Crystal, Space group, System, Functional, Remark, Result
AgAl0.25In0.75Te2, "I-42d, No. 122", chemically disordered alloy, r2SCAN+rVV10, -, mixing enthalpy 2.0 meV per atom; alloy interaction parameter 0.042 eV per shared site; theoretical density 5.80 g/cm3; unit-cell volume increase over the Vegard value 0.0 %
magnesium hafnate (MgHfO3), "R3c, No. 161", "Mg vacancy (Va_Mg) diffusion, ion charge: 2, path: the easiest", HSE06 on a learned potential's paths, -, diffusion barrier 2.88 eV
YCo2RuC, "P4/mmm, No. 123", -, r2SCAN, -, intraband plasma frequency 2.95 eV; Fermi velocity v_F (rms) 3.09 ×10⁵ m/s; product of resistivity and mean free path 19.5 ×10⁻¹⁶ Ω m²; minimum unscreened plasma frequency 2.71 eV; Drude plasma energy (maximum over directions) 3.06 eV; product of resistivity and electron mean free path along the most favourable axis 17.5 ×10⁻¹⁶ Ω m²
SrAlGe, "P-6m2, No. 187", -, r2SCAN, -, percent expansion of the a axis for 1% volume expansion 0.23; relative change in cell parameter c (%) for a relative volume change of 1% 0.55
SrAu2Si, "Cmcm, No. 63", -, r2SCAN, -, imaginary part of the interband dielectric function at 3 eV 13; imaginary part of the interband dielectric function at 5 eV 5.9
Hf2ON2, "P1, No. 1", -, r2SCAN, -, elastic shear modulus 108 GPa; Young's modulus E 279 GPa; Poisson's ratio (μ) 0.29; theoretical density 10.5 g/cm3; bulk modulus B 225 GPa; universal elastic anisotropy (A_U) 0.02
ThMn2Ni3, "Cmmm, No. 65", -, r2SCAN, -, bulk elastic modulus 128 GPa
Ba2PdCuAl6, "R-3m, No. 166", -, r2SCAN, -, volume per atom 23 Å3/atom
lanthanum orthovanadate (LaVO4), "P4/nbm, No. 125", conduction electrons, r2SCAN + SOC, -, largest ratio of power factor to scattering time at 300 K 12 ×10¹⁰ W/(m K² s); largest ratio of power factor to scattering time at 600 K 27 ×10¹⁰ W/(m K² s); largest ratio of power factor to scattering time at 900 K 34 ×10¹⁰ W/(m K² s)
K3Sm2ErTe6, "C2/m, No. 12", -, r2SCAN+rVV10, 4f levels left out, calculated E_g^dir 2.13 eV; calculated E_g^SOC 1.22 eV; calculated direct band gap with SOC 2.00 eV
SrScSn, P4/nmm, -, r2SCAN, -, saturation magnetisation μ_0M_s 0.12 T; spin polarization at the Fermi level 100 %
TiMnGe2, "Pbam, No. 55", -, r2SCAN, -, magnetic moment 0.0 μB per atom
Fe2Ni, "P-3m1, No. 164", -, r2SCAN, -, iron 3d density of states at the Fermi energy per eV per iron atom 0.84; nickel 3d density of states at the Fermi energy per eV per nickel atom 0.84
BiRhTe, "Pbca, No. 61", -, r2SCAN+rVV10, -, magnetic moment 0.0 μB per atom
CdGa4P4S, R3m, at 600 K, r2SCAN, -, frequency below which phonons contribute 50% of κ_L in 100 nm grains 90 1/cm; frequency below which phonons contribute 90% of κ_L in 100 nm grains 153 1/cm
LiGa(NH2)4, "P2_1, No. 4", -, r2SCAN+rVV10, -, single-crystal elastic constant C11 31.4 GPa; single-crystal elastic constant C12 19.0 GPa; single-crystal elastic constant C13 4.4 GPa; single-crystal elastic constant C22 21.2 GPa; single-crystal elastic constant C23 7.8 GPa; single-crystal elastic constant C33 32.3 GPa
Zr3CuO, "Cmcm, No. 63", single cobalt impurity atom, r2SCAN, it replaces Cu, solution energy E_sol at solute saturation -0.07 eV; solute-induced volume change -2.8 Å³ per solute atom
SrCaMnSe3, "Cmcm, No. 63", -, HSE06, -, calculated E_g^dir 2.83 eV
Ho2HgO4, "C2/m, No. 12", at 300 K, r2SCAN, -, κ_lat 5.1 W/(m K); lattice thermal conductivity without isotope scattering 5.1 W/(m K); polycrystalline lattice thermal conductivity (100 nm grain size) 3.2 W/(m K); lattice thermal diffusivity α_L 2.2 mm²/s; isochoric volumetric heat capacity 2.35 MJ/(m³ K); heat-capacity-weighted mean anharmonic linewidth relative to frequency (%) 2.2
BaAg5Ga2, Immm, -, r2SCAN, -, EFG tensor eigenvalue V_zz for Ba -5.16 ×10²¹ V/m²; η_Q(Ba) 0.85; size of the Ba NMR quadrupolar coupling C_Q 29.5 MHz; highest Ba NQR frequency 16.4 MHz; EFG tensor eigenvalue V_zz for Ga -5.69 ×10²¹ V/m²; η_Q(Ga) 0.88
NdSc3Zr4O14, R-3m, -, r2SCAN, -, volume per atom 13 Å3/atom
La3BS6, "Cmc2_1, No. 36", -, r2SCAN, -, E_form -2.0 eV per atom
CaGa2O(BO3)2, "R-3c, No. 167", -, r2SCAN, -, theoretical density 3.16 g/cm3; decomposition energy (negative if stable) 38 meV per atom; cohesive energy 5.88 eV per atom
YScGe2, "Pmc2_1, No. 26", -, r2SCAN, -, Y 4d orbital occupancy per atom 2.3; Y 4d-band center vs. E_F (occupied states) -2.36 eV; Sc 3d orbital occupancy per atom 1.8; Sc 3d-band center vs. E_F (occupied states) -1.62 eV; Ge 4s orbital occupancy per atom 1.3; Ge 4s-band center vs. E_F (occupied states) -8.94 eV
Ca2SiO4, P21/c, "(001) surface, ending in O over 2 Ca, from the bulk band edges", r2SCAN, -, surface EA 0.7 eV
strontium yttrium niobate (Sr2YNbO6), "C2/m, No. 12", -, r2SCAN shifted to the HSE06 gap, -, refractive index n (λ → ∞) 2.00; electronic contribution to the dielectric constant 4.02; RI at 589 nm 2.05; long-wavelength refractive-index anisotropy 0.020; birefringence at a wavelength of 589 nm 0.021; V-number 32
RbO2H2F, "P-42_1m, No. 113", -, r2SCAN, -, energy above the ground-state hull 146 meV per atom; cohesive energy 3.36 eV per atom; theoretical density 2.91 g/cm3
ZrNiAl, "P-62m, No. 189", -, r2SCAN, -, theoretical density 6.18 g/cm3; decomposition energy (negative if stable) -60 meV per atom; cohesive energy 5.32 eV per atom; density of states at the Fermi level 0.35 per eV per atom
ZnCr5S8, "I-4m2, No. 119", -, r2SCAN shifted to the HSE06 gap, -, calculated E_onset − E_g 0.59 eV; direct optical absorption onset E_onset at 10 μm⁻¹ 2.06 eV; coefficient of direct absorption for 589 nm light 8.9 per μm; ideal PCE at 0.5 μm absorber thickness (direct transitions only) 16.6 %
ZrNbNi2Ge4, P4mm, -, r2SCAN, -, product of resistivity and electron mean free path along the least favourable axis 38.6 ×10⁻¹⁶ Ω m²; spin polarization of the current 20 %
CdMoS2, "P-6m2, No. 187", -, r2SCAN, -, theoretical density 5.73 g/cm3; decomposition energy (negative if stable) 86 meV per atom; cohesive energy 3.84 eV per atom; density of states at the Fermi level 0.34 per eV per atom
Hf2PtAu3, "P4mm, No. 99", -, r2SCAN, -, elastic shear modulus 70.7 GPa; Young's modulus E 188 GPa; Poisson's ratio (μ) 0.33; theoretical density 17.6 g/cm3; bulk modulus B 183 GPa; universal elastic anisotropy (A_U) 1.4